Computed values

Formula; Space group; Method; Result
thortveitite-type In2Si2O7; -; HSE06; "volume of the conventional unit cell 263.6 Å³; number of formula units Z 2; volume per atom 11.98 Å³"
CsTaAs2; C2/c; r²SCAN+rVV10; volume of the conventional unit cell (16 atoms) 573.6 Å³
RhCo2Al3; P-3m1, no. 164; PBE; volume of the conventional unit cell (Z = 1) 73.80 Å³
BiGaO3; R-3, no. 148; vdW-DF3-opt2; "volume of the conventional unit cell (hexagonal axes) 433.5 Å³; number of atoms in the cell 30"
RbAlHf2S5O; Amm2, no. 38; SevenNet-l3i5 (machine-learned potential); "volume of the conventional unit cell 464.7 Å³; number of formula units Z 2; volume per atom 23.24 Å³"
MnFe3Al4; P4/mmm; PBEsol; volume of the conventional unit cell (8 atoms) 94.22 Å³
K3InBrCl3; Pm-3m; r2SCAN; "volume of the conventional unit cell 261.8 Å³; number of formula units Z 1"
Ba2Ca3Bi3; P63/mcm, no. 193; r²SCAN+rVV10; "volume of the conventional unit cell (16 atoms) 606.7 Å³; volume per atom 37.92 Å³"
Ca9Sb3N2; P-3m1; r²SCAN+rVV10; "volume of the conventional unit cell 346.9 Å³; number of atoms in the cell 14; volume per atom 24.78 Å³"
Dy2ScSi2; P4/mbm, no. 127; r2SCAN; "volume of the conventional unit cell 220.8 Å³; number of formula units Z 2"
Cu4Si; I4/m, no. 87; r²SCAN+D3(BJ)-ATM; volume of the conventional unit cell (Z = 2) 114.4 Å³
Ba2Ge2Bi; C2/m, no. 12; r2SCAN; volume of the conventional unit cell (Z = 4) 706.8 Å³
CrPd4CuGa2; P4/mmm, no. 123; r2SCAN; "volume of the conventional unit cell 113.4 Å³; number of formula units Z 1"
Zn25Be2S26; Imm2, no. 44; r2SCAN; "volume of the conventional unit cell 2063 Å³; number of formula units Z 2"
Li3Sn7Te10; P4/mmm, no. 123; r2SCAN; "volume of the conventional unit cell 596.8 Å³; number of atoms in the cell 20"
HfZrPd; P4/mbm, no. 127; PBE; "volume of the conventional unit cell 241.0 Å³; number of formula units Z 4"